First-principles data

MgTi$_2$N$_3$ (space group Pnma), (010)-oriented surface, slab: large; r²SCAN; oxygen adsorption energy calculated with the r²SCAN functional 0.068 eV